Simulation summary

Calculations on intermetallic NdMg2Pd9 (P4/mmm) with DFT (r2SCAN) yield a unit cell volume of 194.5 Å³ and a number of formula units Z of 1. With DFT-PBEsol, we obtain for hexagonal ZrO (P-62m) a unit cell volume (6 atoms) of 75.51 Å³ and a volume per atom of 12.58 Å³. Calculations on Na2S5 (C2/m) with DFT-PBEsol yield a cell volume (14 atoms) of 282.2 Å³. Calculations on ScInAuAl (Pmmm) with TM yield a volume of the unit cell (Z = 1) of 74.50 Å³.